First-principles data

r²SCAN predicts that LaSc4Ag5 (P4/mmm, no. 123) has a real permittivity ε′ at 633 nm of -2.5 and an imaginary relative permittivity (2nk) at 633 nm of 7.6.
HSE predicts that Hf2TiN2 (C2/m, no. 12) has a theoretical Eg of 0.00 eV.
MACE-MPA-0 (machine-learned potential) gives MgCdTe2 (P-3m1) a cell volume per atom of 27.9 Å^3/atom.
r²SCAN predicts that ScZr14Ti (Amm2, no. 38) has a Sc atomic magnetic moment μ(Sc) of -0.04 μB and a Ti atomic magnetic moment μ(Ti) of 0.79 μB.
r²SCAN+rVV10 gives SrRhPdBi2 (P2_1/m, no. 11) a ratio of absorption cross-section to particle volume for a small sphere suspended in water at wavelengths of 400 to 700 nm of 27 μm²/μm³ and a ratio of absorption cross-section to particle volume for a small sphere suspended in water at wavelengths of 700 to 1350 nm of 6.8 μm²/μm³.
GGA-PBEsol gives MgZn2S2Se (P3m1, no. 156) (biaxial ε∥ = -0.5%, (0001) plane) an energy relative to the unstrained structure of 0.506 meV atom⁻¹ and an average in-plane stress (tensile positive) of -0.641 GPa.
r²SCAN predicts that the (001) surface of α-Y2Si2O7 (P-1) (ending in O over O, O and Si) has a surface energy γ of 1.07 J m-2.
PBEsol+DMFT predicts that a substitutional Co impurity at the Ni site (CoNi) in NiTa2O6 (nickel tantalate) (P4_2/mnm, no. 136) (1-in-4 replacement) has a largest lasting magnetic moment of any d shell in the paramagnetic regime of 2.843 μB and a largest unscreened (instantaneous) d-shell local moment of 2.875 μB.